Calculated properties

We ran LDA on a free-standing 2D crystal of PbSe (uniaxially strained in-plane by -0.5%, normal to a shortest lattice vector) (remark: doubtful) and found that its hole mass (harmonic mean over directions) is 0.112 m_e. When KCuTe (P4/nmm, No. 129) is calculated with r²SCAN+D3(BJ) (remark: doubtful), the hole mass (harmonic mean over directions) is 0.453 m_e. When zinc-blende BP (F-43m, No. 216) (pressure: 8 GPa) is calculated with GFN1-xTB (tight binding), the hole mass (harmonic mean over directions) is 0.242 m_e. We ran mBJ on MgZn2Se2Te (P3m1, No. 156) (at the lattice parameters of CdZn2Se2Te) and found that its hole mass (harmonic mean over directions) is 0.387 m_e. When NaBr (Fm-3m, No. 225) (at the lattice parameters of NaCl) is calculated with WC, the hole mass (harmonic mean over directions) is 0.806 m_e. We ran GLLB-SC on rock-salt SrO (Fm-3m, No. 225) (under biaxial strain of +2.25% in the (001) plane, other dimensions fixed) (remark: doubtful) and found that its hole mass (harmonic mean over directions) is 1.206 m_e. We ran PBE on MgZnSe2 (P6_3mc, No. 186) and found that its hole mass (harmonic mean over directions) is 0.351 m_e. We ran MS2 on AlBN2 (P-4m2, No. 115) (remark: doubtful) and found that its hole mass (harmonic mean over directions) is 0.709 m_e. We ran PBEsol on Ba3ZrTi2O9 (P4/mmm) (-3% biaxial strain in the (100) plane) (remark: doubtful) and found that its hole mass (harmonic mean over directions) is 1.236 m_e and its energy relative to the unstrained cell is 29.71 meV/atom. When InSbSe3 (R3m, No. 160) (-0.75% biaxial strain parallel to (0001)) is calculated with PBEsol+D3, the hole mass (harmonic mean over directions) is 0.279 m_e, the energy relative to the unstrained cell is 0.894 meV/atom and the mean in-plane stress, positive in tension is -0.707 GPa. When LiScSeS (P3m1, No. 156) (4:4 superlattice) is calculated with PBEsol, the hole mass (harmonic mean over directions) is 0.774 m_e. We ran LDA on Sc2InN3 (I4/mmm, No. 139) (+1.5% biaxial strain parallel to (001)) (remark: doubtful) and found that its hole mass (harmonic mean over directions) is 0.388 m_e. When TlYSe2 (I4/mcm) is calculated with vdW-DF2 (remark: doubtful), the hole mass (harmonic mean over directions) is 0.673 m_e. We ran PBEsol on CaCd2P2 (P-3m1) and found that its hole mass (harmonic mean over directions) is 0.174 m_e. When cubic SrF2 (Fm-3m) is calculated with SCAN, the hole mass (harmonic mean over directions) is 2.254 m_e. When LiAgCl2 (P4/mmm, No. 123) is calculated with r²SCAN+D3(BJ), the hole mass (harmonic mean over directions) is 0.627 m_e and the energy of mixing from AgCl and LiCl in the Fm-3m structure is 43.83 meV/atom.